DFT results

At the r2SCAN level, ordered Ba0.25Sr0.75ZrO3 in #6 shows a hydrostatic piezoelectric coefficient of 0.4 pC/N, a largest piezoelectric shear coefficient of 3.9 pC/N and a largest coupling of a shear thickness vibration of 0.3 %.
According to HSE06, double half-Heusler InNi2Ti2Sb has a calculated least direct gap of 0.59 eV, a calculated band gap with spin-orbit coupling of 0.59 eV and a calculated least direct gap with spin-orbit coupling of 0.59 eV.
According to r2SCAN, Ga2ScY2 in #12 has an electrons per atom (filled shells, Y 4d) of 1.9, a band centre from the Fermi level (filled shells, Y 4d) of -1.42 eV, an electrons per atom (filled shells, Sc 3d) of 1.7, a band centre from the Fermi level (filled shells, Sc 3d) of -1.18 eV, an electrons per atom (filled shells, Ga 4s) of 1.2 and a band centre from the Fermi level (filled shells, Ga 4s) of -6.22 eV.
According to r2SCAN, Ga3RuLa in #221 has a mean Bader basin volume (La) of 25.5 Å³, a mean Bader basin volume (Ru) of 20.7 Å³ and a mean Bader basin volume (Ga) of 19.9 Å³.
At the r2SCAN+rVV10 level, C17H11NO in #2 shows an elastic constant (C44) of 9.1 GPa, an elastic constant (C55) of 3.3 GPa, an elastic constant (C66) of 7.4 GPa, an elastic constant (C14) of -1.9 GPa, an elastic constant (C15) of 0.4 GPa and an elastic constant (C16) of -0.1 GPa.
According to r2SCAN, IrFeZrHf in #216 has a plasma frequency of 3.93 eV, a rms Fermi velocity of 5.05 ×10⁵ m/s, a resistivity times mean free path of 16.8 ×10⁻¹⁶ Ω m² and a spin polarisation of current of 73 %.
At the rev-vdW-DF2 level, ordered In0.75Ga0.25Te0.5Se0.5 in #6 shows a formation energy of -0.38 eV/atom.
According to r2SCAN, RbSO2F in P21/m has a rms displacement at 298 K (O, a) of 0.186 Å, a rms displacement at 298 K (O, b) of 0.153 Å, a rms displacement at 298 K (O, c) of 0.220 Å, a rms displacement at 298 K (F, a) of 0.163 Å, a rms displacement at 298 K (F, b) of 0.259 Å and a rms displacement at 298 K (F, c) of 0.223 Å.
At the r2SCAN with HSE06 band edges level, antisite platinum on the zirconium sublattice (Pt_Zr) in ZrPtBa2O6 in #225 (defect formation energy minimized over growth conditions) (remark: further charges may be stable) shows a formation energy with Fermi level at valence band top (charge 0) of 2.36 eV, a formation energy with Fermi level at valence band top (charge -1) of 4.34 eV, a formation energy with Fermi level at valence band top (charge -2) of 6.40 eV and a formation energy with Fermi level at valence band top (charge -3) of 9.11 eV.
At the r2SCAN level, IrRhSr2O8 in #2 shows a mean phonon frequency of 345 cm-1, a Debye temperature of the mean phonon frequency of 663 K, a widest phonon gap of 51 cm-1, a zero point energy of 64.2 meV/atom and an isochoric specific heat at 298 K of 0.386 J/(g K).
At the r2SCAN+rVV10 level, SnCaCs2Br6 in #225 shows an energy above hull of 24 meV/atom, a cohesive energy of 3.40 eV/atom, a density of 3.98 g/cm³ and a formation energy with spin-orbit coupling of -1.777 eV/atom.
According to r2SCAN, AgGeSbO5 in #15 has a rms displacement at 298 K (Sb, a) of 0.064 Å, a rms displacement at 298 K (Sb, b) of 0.062 Å, a rms displacement at 298 K (Sb, c) of 0.058 Å, a rms displacement at 298 K (O, a) of 0.089 Å, a rms displacement at 298 K (O, b) of 0.088 Å and a rms displacement at 298 K (O, c) of 0.094 Å.
According to DD-RSH-CAM, O vacancy in α-NbO2 in I41/a (site 16f at 0.12 0.01 0.26) (remark: further charges may be stable; The perfect crystal gains by a distortion that a defect or a carrier set off in another calculation, so it is probably unstable at 0 K, and these numbers are for the undistorted form) has a transition level above valence band (+2/+1) of 0.56 eV, a transition level below conduction band (+2/+1) of 0.96 eV, a transition level above valence band (+1/0) of 0.80 eV, a transition level below conduction band (+1/0) of 0.72 eV, a transition level above valence band (0/-1) of 1.32 eV and a transition level below conduction band (0/-1) of 0.20 eV.
According to r2SCAN+rVV10, Cs2AmCl4 in I4/mmm has an effective density of valence states at 300 K of 2e+20 per cm³ and a distance to the next valence band of its spin of 0.00 eV.
According to r2SCAN, Ru5Ti2GeB2 in #127 has a mean Bader basin volume (Ti) of 9.4 Å³, a mean Bader basin volume (Ru) of 15.7 Å³, a mean Bader basin volume (Ge) of 12.4 Å³ and a mean Bader basin volume (B) of 7.3 Å³.
At the r2SCAN level, Ga4GeSb2Te in #121 shows a formation energy of -0.23 eV/atom.